Calculated properties

## KTlRe2O8 (Pmn2_1, No. 31)
DFT-r2SCAN results
magnetic moment: 0.00 μB/formula unit

## KAgAu2Se2 (C2/m, No. 12)
DFT-HSE06 results
magnetic moment: 0.00 μB/formula unit

## Eu2RhPd (Fm-3m, No. 225)
DFT-r2SCAN results
magnetic moment: 0.00 μB/formula unit

## Sr6Nb2O11 (P1)
r²SCANh results
magnetic moment: 0.00 μB/formula unit

## Sr2MnIn2O6 (I4/mmm, No. 139)
DFT-r2SCAN results
magnetic moment: 0.00 μB/formula unit

## ZnFe5O8 (R3m, No. 160)
r²SCAN+U results
magnetic moment: 14.0 μB/formula unit

## YTiO3 (R3c)
DFT-PBEsol results
magnetic moment: 1.00 μB/formula unit

## MnZnSn2O6 (R3, No. 146)
DFT (LDA) results
remark: other calculations of this phase find no net moment
magnetic moment: 4.99 μB/formula unit